{"compound": "Lu4 N2 O3", "space_group": "C2/m, no. 12", "method": "DFT-PBEsol", "cell volume V (18 atoms) [Å³]": 257.0, "volume per atom [Å³]": 14.28}
{"compound": "Ag1 Al1 Pd1 Zn1", "space_group": "P4/nmm, no. 129", "method": "DFT-r2SCAN", "cell volume V (8 atoms) [Å³]": 119.5}
{"compound": "Au2 In1 Pd1 Sb1", "space_group": "P3m1, no. 156", "method": "SG4", "cell volume V (Z = 1) [Å³]": 105.1}
{"compound": "SrYGa4", "space_group": "F-43m", "method": "DFT-HSE06", "cell volume V [Å³]": 508.2, "number of formula units Z": 4}
{"compound": "Cl6 Rb3 Sc1", "space_group": "Fm-3m, no. 225", "method": "r2SCAN+rVV10", "cell volume V (Z = 4) [Å³]": 1319}
{"compound": "YCd2AsSe2", "space_group": "P-3m1", "method": "r2SCAN+rVV10", "cell volume V (6 atoms) [Å³]": 164.7, "volume per atom [Å³]": 27.45}
{"compound": "rubidium (Rb)", "space_group": "Im-3m, no. 229", "method": "DFT-PBEsol", "cell volume V (2 atoms) [Å³]": 173.1}
{"compound": "Hf1 O6 Ti1 Zr1", "space_group": "P3m1, no. 156", "method": "DFT-PBEsol", "cell volume V [Å³]": 91.63, "number of formula units Z": 1}
{"compound": "Hf2 Nb1 Si4 Zr1", "space_group": "Pmm2, no. 25", "method": "DFT-r2SCAN", "cell volume V [Å³]": 138.3, "number of formula units Z": 1, "volume per atom [Å³]": 17.29}
{"compound": "zinc sulfide (ZnS)", "space_group": "R3m, no. 160", "method": "PET-MAD-S 1.6 (machine-learned potential)", "cell volume V (hexagonal axes) [Å³]": 470.2, "number of atoms in the cell": 24}
{"compound": "As1 Ba1 Lu1 O6 Sr1", "space_group": "F-43m, no. 216", "method": "AM05", "cell volume V (40 atoms) [Å³]": 527.1}
{"compound": "Se1 Si2 Te1", "space_group": "Pm, no. 6", "method": "r2SCAN+rVV10", "cell volume V [Å³]": 97.96, "number of formula units Z": 1}